Within r2SCAN+rVV10 with HSE06 band edges, sodium (110) on a rock salt-type strontium oxide (001) substrate is found to have an electron injection barrier of 1.19 eV.
Hf2AsTe2 in R-3m was studied in r2SCAN+rVV10, where its shortest Hf–As distance equals 2.70 Å and its shortest Hf–Te distance equals 2.87 Å.
Within HSE06, Ca4Nb2O9 in P-3c1 is found to have a calculated lowest direct bandgap of 5.68 eV, a calculated density of 4.04 g/cm^3 and an energy above the convex hull of competing phases of -36 meV per atom.
Sn3GeO8 in Immm was studied in r2SCAN + spin-orbit coupling, where its intrinsic electrical conductivity in the a direction divided by the relaxation time at 900 K equals 9.5e-05 ×10¹⁸ per Ω m s, its σ_bb/τ at zero doping and T = 900 K equals 8.5e-05 ×10¹⁸ per Ω m s and its undoped electrical conductivity over relaxation time along the c axis at 900 K equals 8e-05 ×10¹⁸ per Ω m s.
Within HSE06+D3(BJ), Hg2Te2Se3S in Cm (+0.75% biaxial strain in the (001) plane) is found to have a softest optical mode frequency at q = 0 (negative if unstable) of -72.81 cm⁻¹.
Sc2Ta4Zn3C3 in C2/c was studied in r2SCAN, where its Bader volume averaged over Sc sites equals 11.2 Å^3, its Bader volume averaged over Ta sites equals 14.7 Å^3, its Bader volume averaged over Zn sites equals 20.0 Å^3 and its Bader volume averaged over C sites equals 12.4 Å^3.
Within r2SCAN, La2Pd6Al in P-3m1 is found to have a second-order elastic constant C11 of 191 GPa, a second-order elastic constant C12 of 84.6 GPa, a second-order elastic constant C13 of 85.3 GPa, a second-order elastic constant C33 of 155 GPa, a second-order elastic constant C44 of 29.8 GPa and a second-order elastic constant C14 of 8.5 GPa.
The point defect V_Zn in BaZn2Si2O7 in Cmcm was studied in HSE06 (remark: further charges may be stable), where its (+2/0) transition level above the valence band equals 0.59 eV, its (+2/0) transition level below the conduction band equals 4.68 eV, its (0/-1) acceptor level above the valence band equals 0.96 eV, its (0/-1) acceptor level below the conduction band equals 4.31 eV, its (-1/-2) double acceptor level above the valence band equals 1.45 eV and its (-1/-2) double acceptor level below the conduction band equals 3.82 eV.